CoGe(001) [C2/m] on top of PtGe2(010) [Pnnm] by r2SCAN+rVV10 -> shortest distance across 2.22 Å